Calculated properties

Q: What does PBEsol+D3(BJ) give for AuAlS2 in C2/m, monoclinic?
A: The unit-cell volume is 148.1 Å³, the number of atoms in the cell is 8 and the volume per atom is 18.51 Å³.

Q: What does Stillinger-Weber (force field) give for Hg3SeTe2 in Imm2, orthorhombic?
A: The conventional cell volume (Z = 2) is 381.0 Å³ and the volume per atom is 31.75 Å³.

Q: What does r2SCAN+U give for Zn4Cr3Ti(P2O7)4 in P1, triclinic?
A: The volume of the conventional unit cell (Z = 1) is 489.7 Å³.

Task: estimate the SOGGA result for MnNi2Al5 in I4/mmm, tetragonal.
Answer: cell volume 206.3 Å³, number of atoms in the cell 16 and volume per atom 12.90 Å³

Task: estimate the r²SCAN result for B2NP in R3m.
Answer: volume of the unit cell (hexagonal axes, 24 atoms) 210.1 Å³

Q: What does r²SCAN give for CaTaO3 in P4/mbm, tetragonal?
A: The unit cell volume (Z = 2) is 123.0 Å³.

Q: What does r²SCAN give for MgNb2N4 in P3, trigonal?
A: The unit-cell volume is 1074 Å³ and the number of formula units Z is 11.

Task: estimate the HSE06 result for CdMg3SeTe3 in Amm2, orthorhombic.
Answer: unit-cell volume (16 atoms) 515.9 Å³ and volume per atom 32.24 Å³

Q: What does r2SCAN+rVV10 give for SrSnS2 in Cm?
A: The unit-cell volume is 209.2 Å³, the number of formula units Z is 2 and the volume per atom is 26.15 Å³.

Q: What does r2SCAN+rVV10 give for AlGe2Bi in I-42d, tetragonal?
A: The unit cell volume is 441.0 Å³ and the number of formula units Z is 4.

Q: What does PBEsol give for YAlSi2 in P-3m1, trigonal?
A: The unit cell volume (Z = 2) is 153.4 Å³.

Task: estimate the HSE06 result for TaAu5 in Cmmm.
Answer: unit-cell volume 210.5 Å³ and number of formula units Z 2

Q: What does r2SCAN+rVV10 give for Sn2SSeTe2 in P3m1, trigonal (remark: doubtful: it relaxed to a cell whose proportions differ from the given one's by over 8%)?
A: The cell volume is 168.2 Å³ and the number of formula units Z is 1.

Q: What does r²SCAN give for KPHF5 in P4/nmm, tetragonal?
A: The unit-cell volume (Z = 2) is 238.7 Å³.

Q: What does r2SCAN+D3(BJ)-ATM give for Sc6Pd3LiAg2 in Immm, orthorhombic?
A: The cell volume is 443.7 Å³, the number of formula units Z is 2 and the volume per atom is 18.49 Å³.

Q: What does r²SCAN give for LiCdBi in F-43m, cubic?
A: The unit cell volume (Z = 4) is 322.4 Å³ and the volume per atom is 26.87 Å³.

Q: What does r2SCAN+rVV10 give for CdAlGeAs3 in Pc?
A: The unit cell volume is 1158 Å³, the number of formula units Z is 8 and the volume per atom is 24.13 Å³.

Task: estimate the EAM (force field) result for NiPt2Cu3 in Pmmm, orthorhombic.
Answer: volume of the conventional unit cell (Z = 1) 73.03 Å³

Q: What does PBEsol give for CsSnF3 in Pnma (remark: doubtful: this method may have relaxed the cell to another structure than the given one)?
A: The unit cell volume (20 atoms) is 439.4 Å³.

Task: estimate the r²SCAN result for copper(II) hexafluorozirconate in P-3, trigonal.
Answer: unit-cell volume (24 atoms) 337.6 Å³

Task: estimate the PBEsol result for CZTS in C2, monoclinic.
Answer: volume of the unit cell (16 atoms) 311.0 Å³

Q: What does HSE06 give for Rb2LaBiTeS3 in Pm?
A: The cell volume V is 260.3 Å³ and the number of formula units Z is 1.

Task: estimate the PBEsol result for K4AuCuAs2 in C2/m, monoclinic.
Answer: unit cell volume (Z = 2) 444.1 Å³ and volume per atom 27.75 Å³

Task: estimate the r²SCAN result for NbVN in P31m, trigonal.
Answer: cell volume V (9 atoms) 107.4 Å³